We ran DFT (r2SCAN) on trigonal CGa2OTi4 (P-3m1, No. 164) and found that its Im ε_inter at ħω = 3 eV is 13 and its Im ε_inter at ħω = 5 eV is 14.
We ran DFT (r2SCAN) on tetragonal Ge2NiZr (P4/nmm, No. 129) and found that its Im ε_inter at ħω = 0.5 eV is 64, its Im ε_inter at ħω = 0.75 eV is 44, its Im ε_inter at ħω = 1 eV is 42, its Im ε_inter at ħω = 1.25 eV is 33, its Im ε_inter at ħω = 1.5 eV is 26 and its Im ε_inter at ħω = 2 eV is 19.
We ran DFT (r2SCAN) on monoclinic GeRhSc2 (P2_1/m, No. 11) and found that its Im ε_inter at ħω = 3 eV is 14 and its Im ε_inter at ħω = 5 eV is 10.
We ran r2SCAN+rVV10 on orthorhombic Ba3Bi7Pd2 (Cmmm, No. 65) and found that its Im ε_inter at ħω = 0.5 eV is 54, its Im ε_inter at ħω = 0.75 eV is 38, its Im ε_inter at ħω = 1 eV is 32, its Im ε_inter at ħω = 1.25 eV is 30, its Im ε_inter at ħω = 1.5 eV is 23 and its Im ε_inter at ħω = 2 eV is 17.
We ran DFT (r2SCAN) on Cu2TiSb (P4/mmm) and found that its Im ε_inter at ħω = 3 eV is 16 and its Im ε_inter at ħω = 5 eV is 11.
When tetragonal NiPd3Sb4Sr2 (P-4m2, No. 115) is calculated with DFT (r2SCAN), the Im ε_inter at ħω = 3 eV is 6.6 and the Im ε_inter at ħω = 5 eV is 8.4.
When tetragonal CdZr (P4/nmm, No. 129) is calculated with DFT (r2SCAN), the Im ε_inter at ħω = 3 eV is 17 and the Im ε_inter at ħω = 5 eV is 6.0.
When orthorhombic Si5Sr3 (Cmcm, No. 63) is calculated with DFT (r2SCAN), the Im ε_inter at ħω = 3 eV is 13 and the Im ε_inter at ħω = 5 eV is 8.8.
When Sc2TiNi9 (P4/mmm) is calculated with DFT (r2SCAN), the Im ε_inter at ħω = 3 eV is 22 and the Im ε_inter at ħω = 5 eV is 7.9.
When monoclinic In5Ru2Zr4 (P2/m, No. 10) is calculated with DFT (r2SCAN), the Im ε_inter at ħω = 0.5 eV is 66, the Im ε_inter at ħω = 0.75 eV is 44, the Im ε_inter at ħω = 1 eV is 40, the Im ε_inter at ħω = 1.25 eV is 36, the Im ε_inter at ħω = 1.5 eV is 31 and the Im ε_inter at ħω = 2 eV is 22.
When tetragonal CaHfMg14 (P4/mmm, No. 123) is calculated with DFT (r2SCAN), the Im ε_inter at ħω = 3 eV is 6.3 and the Im ε_inter at ħω = 5 eV is 1.4.
When orthorhombic Pd8SiZr2 (Immm, No. 71) is calculated with DFT (r2SCAN), the Im ε_inter at ħω = 3 eV is 20 and the Im ε_inter at ħω = 5 eV is 9.5.
When Y6PtSe2S3 (C2/m) is calculated with DFT (r2SCAN), the Im ε_inter at ħω = 0.5 eV is 55, the Im ε_inter at ħω = 0.75 eV is 34, the Im ε_inter at ħω = 1 eV is 28, the Im ε_inter at ħω = 1.25 eV is 18, the Im ε_inter at ħω = 1.5 eV is 13 and the Im ε_inter at ħω = 2 eV is 6.2.
We ran DFT (r2SCAN) on tetragonal Ca5GePt2 (I4/mcm, No. 140) and found that its Im ε_inter at ħω = 3 eV is 7.4 and its Im ε_inter at ħω = 5 eV is 5.3.
When tetragonal Al9HfLi2 (P4/mmm, No. 123) is calculated with DFT (r2SCAN), the Im ε_inter at ħω = 3 eV is 21 and the Im ε_inter at ħω = 5 eV is 4.7.
When rhombohedral AgS3SeSn2 (R-3m, No. 166) is calculated with r2SCAN+rVV10, the Im ε_inter at ħω = 0.5 eV is 4.7, the Im ε_inter at ħω = 0.75 eV is 0.59, the Im ε_inter at ħω = 1 eV is 0.00, the Im ε_inter at ħω = 1.25 eV is 0.00, the Im ε_inter at ħω = 1.5 eV is 0.09 and the Im ε_inter at ħω = 2 eV is 4.0.
We ran DFT (r2SCAN) on Mg2Rh3Al5 (C2/c) and found that its Im ε_inter at ħω = 0.5 eV is 85, its Im ε_inter at ħω = 0.75 eV is 55, its Im ε_inter at ħω = 1 eV is 37, its Im ε_inter at ħω = 1.25 eV is 28, its Im ε_inter at ħω = 1.5 eV is 22 and its Im ε_inter at ħω = 2 eV is 18.
We ran r2SCAN+rVV10 on tetragonal Ca4F2Sb3Sr2 (I4/mmm, No. 139) and found that its Im ε_inter at ħω = 0.5 eV is 8.0, its Im ε_inter at ħω = 0.75 eV is 3.1, its Im ε_inter at ħω = 1 eV is 3.4, its Im ε_inter at ħω = 1.25 eV is 3.7, its Im ε_inter at ħω = 1.5 eV is 2.3 and its Im ε_inter at ħω = 2 eV is 1.0.
When tetragonal AlCu4Ga3Sc2 (P-4m2, No. 115) is calculated with DFT (r2SCAN), the Im ε_inter at ħω = 0.5 eV is 45, the Im ε_inter at ħω = 0.75 eV is 43, the Im ε_inter at ħω = 1 eV is 29, the Im ε_inter at ħω = 1.25 eV is 20, the Im ε_inter at ħω = 1.5 eV is 13 and the Im ε_inter at ħω = 2 eV is 11.
We ran r2SCAN+rVV10 on NaCl-type AsPu and found that its Im ε_inter at ħω = 0.5 eV is 25, its Im ε_inter at ħω = 0.75 eV is 21, its Im ε_inter at ħω = 1 eV is 14, its Im ε_inter at ħω = 1.25 eV is 11, its Im ε_inter at ħω = 1.5 eV is 11 and its Im ε_inter at ħω = 2 eV is 8.8.
We ran DFT (r2SCAN) on SrFe4Al8 (I4/mmm) and found that its Im ε_inter at ħω = 0.5 eV is 55, its Im ε_inter at ħω = 0.75 eV is 38, its Im ε_inter at ħω = 1 eV is 33, its Im ε_inter at ħω = 1.25 eV is 28, its Im ε_inter at ħω = 1.5 eV is 20 and its Im ε_inter at ħω = 2 eV is 17.
We ran DFT (r2SCAN) on tetragonal Cu2Sc3Zr (P4mm, No. 99) and found that its Im ε_inter at ħω = 3 eV is 8.4 and its Im ε_inter at ħω = 5 eV is 6.6.
We ran DFT (r2SCAN) on cubic AuCaSnSr (F-43m, No. 216) and found that its Im ε_inter at ħω = 3 eV is 6.9 and its Im ε_inter at ħω = 5 eV is 3.2.
When tetragonal Cr2VW (P4/mmm, No. 123) is calculated with DFT (r2SCAN), the Im ε_inter at ħω = 0.5 eV is 25, the Im ε_inter at ħω = 0.75 eV is 21, the Im ε_inter at ħω = 1 eV is 19, the Im ε_inter at ħω = 1.25 eV is 22, the Im ε_inter at ħω = 1.5 eV is 22 and the Im ε_inter at ħω = 2 eV is 34.